First-principles data

## B2 YIr (space group Pm-3m)
rVV10 results
Ir spin magnetic moment ms: 0.00 Bohr magnetons